Calculated properties

monoclinic Br5 In1 Mn1 Pb1 (space group C2/c)
functional: r2SCAN + SOC
magnetic anisotropy energy density: 0.029 MJ/m³
E_MAE: 0.050 meV per magnetic atom

orthorhombic Co5 Fe3 (space group Cmmm)
functional: r2SCAN + SOC
magnetic anisotropy energy density: 0.093 MJ/m³
E_MAE: 0.0066 meV per magnetic atom
magnetocrystalline anisotropy field μ₀H_A: 0.10 T
magnetic hardness parameter κ: 0.15
BH_max limit: 178 kJ/m³
spin magnetisation: 2.34 T